Cr2Cu2As3O (P4/nmm, #129) by r2SCAN+rVV10 => unit-cell volume 252.8 Å³, number of atoms in the cell 16